Computed values

Calculations on MgTi3O6 [R-3] with r2SCAN+U yield an ideal shear strength of the (001) planes along a of 12.41 GPa and a shear strain at the peak stress of 18 %.